Calculated properties

Compound, Space group, Theory, Result
monoclinic TaSbS5, "P2/m, no. 10", MACE-MPA-0 (machine-learned potential), unit cell volume (14 atoms) 348.4 Å³
orthorhombic MgNiBr6 (magnesium nickel bromide), "Pnn2, no. 34", r²SCAN+rVV10, unit cell volume 412.5 Å³; number of atoms in the cell 16
trigonal Mg3Sn3S2Se4, "P-3m1, no. 164", PET-OMAD-S (machine-learned potential), volume of the conventional unit cell (12 atoms) 265.8 Å³
tetragonal silver bromide, "P4/nmm, no. 129", r²SCAN+rVV10, conventional cell volume 95.48 Å³; number of formula units Z 2; volume per atom 23.87 Å³
tetragonal Ca-Ce-Pd compound Ca3CePd4, "P4/mmm, no. 123", PBEsol, cell volume (8 atoms) 170.0 Å³
NiO, R-3m, PBE, unit cell volume (hexagonal axes) 55.22 Å³; number of atoms in the cell 6
tetragonal CaFeScO4 (calcium iron scandium oxide), "P4/nmm, no. 129", r²SCAN+U, unit cell volume 179.5 Å³; number of formula units Z 2
Mn2Fe2Co3, I4/mmm, MEAM (force field), unit cell volume 162.9 Å³; number of formula units Z 2
CuAu-ordered Ga2SbAs, P-4m2, WC, unit cell volume 102.9 Å³; number of formula units Z 1
orthorhombic Ti-Nb compound TiNb3, "Cmcm, no. 63", r2SCAN, unit cell volume (16 atoms) 284.8 Å³
Zn3In2S6, P3m1, vdW-DF3-opt2, cell volume V (11 atoms) 237.4 Å³
PbB2O4, Cccm, LDA, volume of the unit cell 298.9 Å³; number of formula units Z 4
tetragonal LaAgTa2O7 (lanthanum silver tantalum oxide), "I-4m2, no. 119", PBE, unit cell volume 333.4 Å³; number of atoms in the cell 22
monoclinic Mn-Au-Cu compound Mn2Au4Cu3, "C2/m, no. 12", r2SCAN, volume of the unit cell (18 atoms) 269.9 Å³
hexagonal gallium arsenide, "P6_3/mmc, no. 194", rVV10, cell volume V (4 atoms) 112.0 Å³
Sr2CaZn2P4, C2/m, GAM, unit-cell volume 402.6 Å³; number of atoms in the cell 18